Computed values

PET-MAD-S 1.6 (machine-learned potential) gives Pd2TeSeS2 (Pc) a cell volume V (12 atoms) of 276.5 Å³ and a volume per atom of 23.04 Å³.
PET-OMat-S (machine-learned potential) predicts that Ni2SSe (P-6m2) has a cell volume V of 57.61 Å³, a number of formula units Z of 1 and a volume per atom of 14.40 Å³.
PBEsol gives W2SO5 (No. 99) a cell volume V of 140.7 Å³, a number of atoms in the cell of 8 and a volume per atom of 17.59 Å³.
r²SCAN gives TiZrC (No. 160) a cell volume V (hexagonal axes) of 136.6 Å³ and a number of formula units Z of 3.